First-principles data

BaMnRhAsP (space group C222₁) was studied in PET-OMat-S (machine-learned potential), where its volume of the conventional unit cell equals 411.0 Å³ and its number of formula units Z equals 4.